Compound	Space group	System	Theory	Remark	Highest Γ-point phonon frequency [cm⁻¹]
melanothallite (Cu2OCl2)	-	-	r²SCAN	without LO-TO splitting	561
In2B2PSb3	R3m	-	r²SCAN	without LO-TO splitting	652
MnSn2F6	C2/c	-	r²SCAN+U	has imaginary modes; without LO-TO splitting	477
ScAuSn	No. 62	-	GGA-PBEsol	without LO-TO splitting	222
RbAu(SeO4)2	No. 12	-	r²SCAN	without LO-TO splitting	975
Zr4LiZn3	No. 123	-	GGA-PBEsol	without LO-TO splitting	410
Pd2Pt2Al	No. 12	lattice fixed to that of Ni2Pt2Al	r²SCAN	without LO-TO splitting	329
Zr2TiNi4Sb4	I-42m	-	r²SCAN	without LO-TO splitting	256
Cu2HgSnS4	I-42m	-2.4% uniaxial strain along [100]	MACE-MPA-0 (machine-learned potential)	without LO-TO splitting	317
ZrW3Se7Te	P3m1	-	r²SCAN+D3(BJ)	without LO-TO splitting	306
Al3BAs3Sb	No. 38	-	MACE-MPA-0 (machine-learned potential)	without LO-TO splitting	411
NbZrTa2Si2	No. 42	-	GGA-PBEsol	without LO-TO splitting	418
CdZn6S7	No. 160	-	r²SCAN	without LO-TO splitting	348
CsNa2Be6(BO3)5	No. 5	-	r²SCAN	without LO-TO splitting	1476
Ca6VO8	No. 139	-	r²SCAN+U	has imaginary modes; without LO-TO splitting	575
AgAsSeS	No. 6	-	r²SCAN	without LO-TO splitting	397